{"formula": "rhombohedral Al₇As₆N", "sg": "R3m, rhombohedral", "xc": "PET-OMat-S (machine-learned potential)", "unit cell volume (hexagonal axes) [Å³]": 906.5, "number of formula units Z": 3}
{"formula": "trigonal Ca₂O₃Zn", "sg": "P-3m1, trigonal", "xc": "sX-LDA", "unit cell volume [Å³]": 70.21, "number of atoms in the cell": 6}